Simulation summary

Q: What does r2SCAN give for Al1 Ga2 N4 Sc1 [I-4]?
A: The volume of the conventional unit cell (16 atoms) is 189.6 Å³.

Q: What does HSE06 give for La1 Ni1 O4 [P-1]?
A: The unit cell volume is 77.36 Å³ and the number of formula units Z is 1.

Q: What does r2SCAN give for Be4 Cu7 Zn3 [P4/mmm]?
A: The unit cell volume is 150.8 Å³ and the number of formula units Z is 1.

Task: estimate the HSE03 result for Co1 Ta3 W2 [P4/mmm].
Answer: volume of the unit cell 95.62 Å³ and number of atoms in the cell 6

Task: estimate the PBEsol result for Ge2 Sc1 Y1 [Amm2].
Answer: cell volume V 163.1 Å³ and number of formula units Z 2

Task: estimate the LDA result for Al4 As3 B2 P3 [P3m1].
Answer: volume of the unit cell (Z = 1) 219.0 Å³

Task: estimate the PET-OMAD-S (machine-learned potential) result for Mg3 S8 Zn5 [Pm].
Answer: volume of the conventional unit cell (16 atoms) 327.0 Å³ and volume per atom 20.44 Å³

Q: What does TPSS give for Ca1 O6 Sr1 Ti1 Zr1 [F-43m]?
A: The unit-cell volume (40 atoms) is 520.6 Å³.

Task: estimate the r2SCAN result for As8 Ir1 Rh15 [P-42m].
Answer: unit cell volume 369.4 Å³, number of formula units Z 1 and volume per atom 15.39 Å³

Task: estimate the r2SCAN result for Ba1 Mg4 N4 Sr1 [P-3m1].
Answer: cell volume V 150.1 Å³ and number of formula units Z 1

Q: What does PBE give for B1 In1 Sb2 [Cm]?
A: The cell volume V (Z = 2) is 179.9 Å³.

Q: What does r2SCAN give for In1 Ni1 Zr1 [Pmma]?
A: The cell volume V (Z = 6) is 321.1 Å³ and the volume per atom is 17.84 Å³.

Q: What does r2SCAN give for Ge15 O48 Ru1 Sn8 [P1]?
A: The volume of the conventional unit cell (72 atoms) is 966.2 Å³.

Q: What does PET-OMat-S (machine-learned potential) give for WMnAs [P4/nmm] (remark: not the ground state)?
A: The unit-cell volume (Z = 2) is 95.06 Å³.

Task: estimate the PBEsol result for ZrAuF6 [Fm-3m].
Answer: cell volume V (Z = 4) 613.7 Å³

Q: What does r²SCAN+rVV10 give for As2 Cd1 Mg1 Se2 Sr3 [P2/m]?
A: The unit cell volume (18 atoms) is 493.9 Å³.

Q: What does r²SCAN+rVV10 give for Cl6 Pd1 Pt2 [C2/m]?
A: The unit cell volume (18 atoms) is 416.0 Å³ and the volume per atom is 23.11 Å³.

Task: estimate the r2SCAN result for In1 Sr2 Zn6 [P-3m1].
Answer: cell volume V 189.7 Å³, number of formula units Z 1 and volume per atom 21.08 Å³

Q: What does PBEsol give for Pb4 S4 Se1 Zn1 [R3m]?
A: The volume of the unit cell (hexagonal axes, Z = 3) is 722.3 Å³.

Q: What does HSEsol give for Co1 Pd1 [Pnma]?
A: The unit cell volume (8 atoms) is 107.9 Å³ and the volume per atom is 13.48 Å³.

Task: estimate the r²SCAN+D3(BJ) result for NbW3S4Se4 [P-6m2].
Answer: conventional cell volume 233.8 Å³ and number of formula units Z 1

Task: estimate the OFR2 result for Pd3 W1 [I4/mmm].
Answer: unit-cell volume (8 atoms) 116.7 Å³

Q: What does r2SCAN give for ZrNb5N6 [Cmmm]?
A: The volume of the unit cell is 263.4 Å³ and the number of atoms in the cell is 24.

Task: estimate the SG4 result for Se1 Te1 Zn2 [R3m].
Answer: unit cell volume (hexagonal axes) 601.9 Å³ and number of formula units Z 6